Computed values

At the LDA level, half-Heusler AlLiGe shows a conventional cell volume (Z = 4) of 206.7 Å³.
At the vdW-DF level, SnTi₂SrS₆ [P4/mmm, no. 123] shows a unit cell volume (Z = 1) of 225.9 Å³.
At the PBEsol level, ordered K₀.₅Na₀.₅TaS₃ [P4/mmm, no. 123] shows a unit cell volume of 220.5 Å³ and a number of atoms in the cell of 10.
At the PBE+D3(BJ) level, Al₂GaP₃ [P3m1, no. 156] shows a unit cell volume of 121.9 Å³ and a number of formula units Z of 1.
According to PBEsol, C54 NbSi2 [Fddd] has a unit cell volume of 346.3 Å³ and a number of atoms in the cell of 24.
According to PBEsol, CuNiRhTa [I-4m2, no. 119] has a unit-cell volume of 104.8 Å³ and a number of formula units Z of 2.
According to r2SCAN, Hf2ZrNi4Si4 [Immm] has a unit cell volume (Z = 2) of 306.5 Å³.
At the PBEsol level, YZnSiN3 [Cc] shows a unit cell volume (Z = 4) of 293.4 Å³.